DFT results

DFT (PBEsol) gives Hf1 N8 O4 Zr7 (Imm2) a cell volume per atom of 17.5 Å^3/atom.

r2SCAN+rVV10 predicts that Zr2PON (P3m1) has a net spin moment of 0.00 μB per atom.

MACE-MPA-0 (machine-learned potential) gives Fe1 O1 Pd1 Te1 (P4/nmm) (remark: doubtful: this method may have relaxed the cell to another structure than the given one) a wavenumber of the lowest-lying optical phonon at the Brillouin zone centre (negative if imaginary) of 37.69 cm^-1.

PET-OMAD-S (machine-learned potential) predicts that L12 Pd3Sn (Pm-3m) (-0.75% biaxial strain in the (111) plane) has a wavenumber of the lowest-lying optical phonon at the Brillouin zone centre (negative if imaginary) of 115.2 cm^-1.